Computed values

1. orthorhombic Na2MnCl4 (Pbam, orthorhombic): r2SCAN+U phonon contribution to the entropy (T = 50 K) 27.3 J/(mol K), phonon contribution to the entropy (T = 100 K) 88.9 J/(mol K), phonon contribution to the entropy (T = 200 K) 186.9 J/(mol K), phonon contribution to the entropy (T = 298 K) 251.3 J/(mol K), phonon contribution to the entropy (T = 600 K) 370.3 J/(mol K), phonon contribution to the entropy (T = 1000 K) 459.2 J/(mol K)
2. rhombohedral ordered Sr0.5Ca0.5O (R-3m, rhombohedral): DFT-r2SCAN entropy at 298.15 K 46.56 J/(mol K)
3. trigonal VWCN (P3m1, trigonal): PBEsol+DMFT linear specific heat coefficient γ 1.780 mJ/(mol K²)
4. cubic La12Ni6Te (Im-3, cubic): PBEsol+DMFT at 600 K with a fixed double counting magnetic-ion PDOS normalized to the total DOS at the poorer DMFT gap edge (0 when the gap is absent or determined by a wide band) 0.00 %, electronic heat capacity coefficient by DMFT 54.0 mJ/(mol K²)